Calculated properties

crystal  space group  case  method  remark  result
VMoCr14  Cmmm  -  r²SCAN  -  calculated Eg 0.0 eV
YCrW2O8  P2/c, #13  -  r2SCAN+U  -  root-mean-square displacement of Y along one axis at 298 K 0.071 angstrom; root-mean-square displacement of Cr along one axis at 298 K 0.065 angstrom; root-mean-square displacement of W along one axis at 298 K 0.056 angstrom; root-mean-square displacement of O along one axis at 298 K 0.078 angstrom
TlScIn2F6  R-3, #148  -  r²SCAN  -  EFG tensor eigenvalue Vzz for Tl -4.93 ×10²¹ V/m²; asymmetry parameter η of the Tl EFG tensor 0.00; EFG tensor eigenvalue Vzz for Sc -3.17 ×10²¹ V/m²; asymmetry parameter η of the Sc EFG tensor 0.00; absolute value of the nuclear quadrupole coupling constant of scandium 16.9 MHz; highest zero-field quadrupole resonance frequency of the Sc nuclei 3.62 MHz
C13H13ClN4O6  P-1, #2  -  r2SCAN+rVV10 shifted to the HSE06 gap  -  long-wavelength index of refraction 1.74; optical permittivity ε_opt 3.04; refractive index at a wavelength of 589 nm 1.79; Δn (long-wavelength limit) 0.240; birefringence value (Δn) at λ = 589 nm 0.276; Abbe number 19
HfFe4Rh  F-43m  -  r²SCAN  -  DOS(EF) (with SOC) 0.69 per eV per atom; SOC-corrected cohesive energy 5.17 eV per atom
YScZn2Sn2  P63/mmc, #194  -  PBEsol + SOC  -  highest phonon energy ħω_max 29 meV
CaScZnGa  F-43m, #216  -  r²SCAN  -  real part of the dielectric function at 633 nm 0.28; Im(ε) at 633 nm 20
Cu2SnF8  C2/m  -  r2SCAN and HSE06  -  centre of the most intense infrared absorption band 550 cm^-1; band strength A of the most intense IR absorption 630 km/mol; total IR intensity 2452 km/mol; highest infrared-active longitudinal optical mode frequency 655 cm^-1
Bi2TiO5  Cmc21, #36  p-type transport  r2SCAN + SOC  -  thermoelectric power at 900 K and a carrier density of 1e+18 cm⁻³ 806 μV/K; thermoelectric power at 900 K and a carrier density of 1e+19 cm⁻³ 608 μV/K; thermoelectric power at 900 K and a carrier density of 1e+20 cm⁻³ 410 μV/K; thermoelectric power at 900 K and a carrier density of 1e+21 cm⁻³ 218 μV/K
Al5P3As2  I-4m2, #119  -  GGA-PBEsol  without LO-TO splitting  highest optical phonon frequency at Γ 457 cm^-1
SrAgAu  P-6m2, #187  -  r²SCAN  -  reflectance at a wavelength of 450 nm 64 %; reflectance at a wavelength of 550 nm 60 %; reflectance at a wavelength of 633 nm 53 %; reflectance at a wavelength of 650 nm 52 %
Ba2Pd5Ga4  Fmmm, #69  -  r²SCAN  -  average volume per atom 21 Å³/atom